{"formula": "KGeH3", "sg": "No. 11", "case": "substitutional Ga impurity at the Ge site", "xc": "hybrid DFT (HSE06)", "transition level above valence band (+1/-1) [eV]": 2.07, "transition level below conduction band (+1/-1) [eV]": 1.04}
{"formula": "ZnInGaO4", "sg": "R3m", "case": "Ag on In's site", "xc": "hybrid DFT (HSE06)", "transition level above valence band (-1/-2) [eV]": 2.70, "transition level below conduction band (-1/-2) [eV]": 0.33}
{"formula": "CaSn(BO3)2", "sg": "No. 148", "case": "substitutional Li impurity at the Ca site", "xc": "r²SCAN with HSE06 band edges", "remark": "further charges may be stable", "transition level above valence band (0/-1) [eV]": 1.54, "transition level below conduction band (0/-1) [eV]": 4.34}
{"formula": "AsS2", "sg": "P21", "case": "As vacancy, site 2a at 0.27 0.28 0.94", "xc": "r²SCAN+rVV10 with HSE06 band edges", "remark": "From another starting structure this defect rearranged the whole cell, so a lower form exists, its energies are upper limits, and its levels may be wrong", "transition level above valence band (+1/-1) [eV]": 1.08, "transition level below conduction band (+1/-1) [eV]": 0.97}
{"formula": "laurite (RuS2)", "case": "substitutional Br impurity at the S site", "xc": "hybrid DFT (HSE06)", "remark": "further charges may be stable", "transition level above valence band (+1/0) [eV]": 1.61, "transition level below conduction band (+1/0) [eV]": 0.13}
{"formula": "pyrochlore Tm2Ti2O7", "case": "Ti antisite on the Tm site", "xc": "DD-RSH-CAM", "remark": "4f levels left out", "transition level above valence band (+1/0) [eV]": 3.52}
{"formula": "cubic Sc2O3", "case": "Zr-N pair (Zr_Sc–N_O)", "xc": "DFT (r2SCAN)", "remark": "N_O–Zr_Sc(+5) has rearranged away from the named sites; N_O–Zr_Sc(+5) may not be converged", "transition level above valence band (+5/+3) [eV]": 0.23}
{"formula": "PNF2", "sg": "No. 36", "case": "interstitial H", "xc": "hybrid DFT (HSE06)", "transition level above valence band (+1/-1) [eV]": 4.11, "transition level below conduction band (+1/-1) [eV]": 3.55}